Simulation summary

We ran r2SCAN on PTaO4 (Cmmm) (remark: doubtful: it relaxed to a cell whose proportions differ from the given one's by over 8%) and found that its unit cell volume is 114.1 Å³ and its number of formula units Z is 2. When P3N3Cl6 (R32) is calculated with r²SCAN+D4, the volume of the conventional unit cell (hexagonal axes, Z = 3) is 975.2 Å³ and the volume per atom is 27.09 Å³. When Ho3Mn2O7 (Cmcm) is calculated with PBE+U, the cell volume V (48 atoms) is 610.1 Å³. When Mg2GeO4 (I4/mmm) is calculated with PBEsol, the volume of the conventional unit cell (14 atoms) is 144.8 Å³. When OsLa₆O₁₂ (R-3) is calculated with r2SCAN, the volume of the conventional unit cell (hexagonal axes) is 913.1 Å³ and the number of formula units Z is 3. When Ti₂HgO₅ (P-1) is calculated with r²SCANh, the cell volume V (Z = 2) is 202.1 Å³. When CdHgTe2 (Pnma) is calculated with Stillinger-Weber (force field), the conventional cell volume is 678.8 Å³ and the number of atoms in the cell is 16. When In₂CaS₄ (I422) is calculated with r2SCAN, the cell volume is 344.9 Å³ and the number of formula units Z is 2.